DFT results

- Cu₈In₇GaSe₈S₈ in #5: HSEsol unit cell volume (64 atoms) 1407 Å³
- MgPdBe₄ in #216: r2SCAN+rVV10 unit cell volume (Z = 4) 246.2 Å³
- ZnSnN₂ (zinc tin nitride) in #160: PET-OMat-S (machine-learned potential) unit cell volume (hexagonal axes) 168.3 Å³, number of formula units Z 3, volume per atom 14.03 Å³
- L12 Pd₃Fe in #221: r2SCAN unit cell volume (Z = 1) 57.60 Å³
- V₂GaN in #166: r2SCAN unit cell volume (hexagonal axes) 140.8 Å³, number of atoms in the cell 12, volume per atom 11.73 Å³
- CsInSi2S6 in I4/mcm: r2SCAN+rVV10 unit cell volume 1256 Å³, number of atoms in the cell 40, volume per atom 31.40 Å³
- Ta₁₂Ga₃Ge in #202: PBE unit cell volume 1119 Å³, number of atoms in the cell 64
- CaLu₃ in #187: PBEsol unit cell volume 119.4 Å³, number of atoms in the cell 4, volume per atom 29.84 Å³
- BaCaCd₄ in #191: r2SCAN unit cell volume 179.4 Å³, number of formula units Z 1
- Zr₄AlN₂ in #63: PBEsol unit cell volume 433.4 Å³, number of formula units Z 4
- BiCuS₂ in #62: r2SCAN+rVV10 unit cell volume 345.3 Å³, number of atoms in the cell 16
- Sr4PBr5 in C2/m: r2SCAN unit cell volume 719.5 Å³, number of formula units Z 2
- Mo₃TiS₇Te in #6: rev-vdW-DF2 unit cell volume 227.3 Å³, number of atoms in the cell 12
- Mn₂Fe₃Be in #194: r2SCAN unit cell volume (12 atoms) 143.3 Å³, volume per atom 11.94 Å³
- V₂Be₃Si in #166: r2SCAN unit cell volume (hexagonal axes, 18 atoms) 182.7 Å³
- Al₃NO₃ in #166: LDA unit cell volume (hexagonal axes) 372.5 Å³, number of formula units Z 6
- BaBr₄ in #2: r2SCAN+rVV10 unit cell volume 328.3 Å³, number of atoms in the cell 10
- Nd₂ReO₅ in #87: r2SCAN unit cell volume (32 atoms) 460.5 Å³
- La₂Rh₄PtBi₃ in #115: PBEsol unit cell volume 215.8 Å³, number of formula units Z 1
- Cd3S2Te in P3m1: PET-OMat-S (machine-learned potential) unit cell volume 176.0 Å³, number of formula units Z 1, volume per atom 29.33 Å³
- Al₃Ga₃N₃P₂As in #1: PBEsol unit cell volume 366.1 Å³, number of atoms in the cell 24
- Ca₂LaInSe₄ in #10: MACE-MPA-0+D3(BJ) (machine-learned potential) unit cell volume 220.9 Å³, number of formula units Z 1
- Sc₄GaAlN₆ in #12: MACE-MPA-0+D3(BJ) (machine-learned potential) unit cell volume (Z = 2) 250.0 Å³, volume per atom 10.42 Å³
- Al₆TeSe₂S₃ in #156: MACE-MPA-0+D3(BJ) (machine-learned potential) unit cell volume (12 atoms) 285.4 Å³, volume per atom 23.78 Å³
- Ca₂CoSi₃ in #58: PBE unit cell volume (Z = 4) 455.0 Å³
- SrCaPt in #62: HSE06 unit cell volume (12 atoms) 346.2 Å³, volume per atom 28.85 Å³
- low cristobalite (silicon dioxide): LDA unit cell volume (Z = 4) 166.6 Å³
- FeB4 in Pnnm: PBEsol unit cell volume (Z = 2) 70.20 Å³
- Al4P2AsSb in I-4: GFN1-xTB (tight binding) unit cell volume 353.7 Å³, number of formula units Z 2, volume per atom 22.11 Å³
- Ir₃NiPt₂Cu₃ in #157: PBE unit cell volume (9 atoms) 123.5 Å³
- Rb3Ru4P5 in Im-3m: r2SCAN+rVV10 unit cell volume (48 atoms) 1116 Å³
- ZnGaN₂ in #115: rVV10 unit cell volume 48.77 Å³, number of atoms in the cell 4